Calculations on Rb2MoCl4Br2 (space group I4/mmm, No. 139) with DFT (PBEsol) yield an enthalpy of formation of -1.41 eV per atom.